Simulation summary

formula; symmetry; theory; result
kesterite Cu2CdGeS4; -; r2SCAN; "unit-cell volume 317.3 Å³; number of formula units Z 2"
LaYO3; P3m1; CHGNet 0.3.0+D3(BJ) (machine-learned potential); "unit-cell volume (5 atoms) 74.77 Å³; volume per atom 14.95 Å³"
InGa2As3; C222; GFN1-xTB (tight binding); "unit-cell volume (Z = 4) 585.5 Å³; volume per atom 24.39 Å³"
TaC; F-43m; HSE06; unit-cell volume (Z = 4) 110.6 Å³
Ta6Mo; C2/m; r²SCAN+rVV10; "unit-cell volume 245.1 Å³; number of formula units Z 2; volume per atom 17.51 Å³"
SrMgC2O6; R-3; HSEsol; "unit-cell volume (hexagonal axes, Z = 3) 337.3 Å³; volume per atom 11.24 Å³"
In4BNP4; R3m; PET-OMat-S+D3(BJ) (machine-learned potential); "unit-cell volume (hexagonal axes, 30 atoms) 615.3 Å³; volume per atom 20.51 Å³"
AgLiTa2S6; Cmmm; PBEsol; "unit-cell volume 388.5 Å³; number of atoms in the cell 20"